Within r2SCAN, actinium scandium iridium oxide (AcScIrO6) in No. 149 is found to have a magnitude of the Ir spin magnetic moment with spin-orbit coupling of 1.11 Bohr magnetons and a magnitude of the O spin magnetic moment with spin-orbit coupling of 0.16 Bohr magnetons. Within r2SCAN, tantalum vanadium gold nitride (TaV2AuN) in No. 123 is found to have a magnitude of the V spin magnetic moment with spin-orbit coupling of 1.40 Bohr magnetons.